Calculated properties

r2SCAN+rVV10 predicts that triclinic C30H38N6O2 (P-1) has a calculated bandgap of 1.2 eV.
r2SCAN gives cubic Pt2Ba (Fd-3m) a 400–700 nm absorption cross section per volume of a sphere in water in the small-particle limit of 18 μm²/μm³ and a 700–1350 nm absorption cross section per volume of a sphere in water in the small-particle limit of 4.4 μm²/μm³.
r2SCAN with spin–orbit coupling predicts that monoclinic Bi4Mg2ThBa2 (C2/m) has an energy separation of the spin-split valence bands of 0.00 meV, a k-linear spin-splitting coefficient of the valence band of 0.00 eV Å, a CB spin splitting of 0.00 meV and a conduction-band spin-splitting coefficient α of 0.00 eV Å.
r2SCAN+rVV10 predicts that Ba6As3O (Cmc21) has a number of interstitial electrons per formula unit of 0.10.
r2SCAN gives RaMgSi (P4/nmm) a ρλ along the worst axis of 282 ×10⁻¹⁶ Ω m².
r2SCAN+rVV10 gives CdInPSe (R3m) a S11 + S12 at 0 K of 8.83 1/TPa, a compliance coefficient S13 (0 K) of -3.20 1/TPa and a compliance coefficient S33 (0 K) of 11.5 1/TPa.
r2SCAN gives tetragonal Bi2Cd2RbCs (P4mm) a wavenumber of the lowest-lying optical phonon at the Brillouin zone centre (negative if imaginary) of 10.43 cm⁻¹.
PBEsol+DMFT gives cubic perovskite strontium ferrate(IV) (under uniaxial strain of +4.5% in the [001] direction, other dimensions fixed) a largest screened d-shell local moment in the paramagnetic phase of 3.761 μB and a max. instantaneous d moment of 3.921 μB.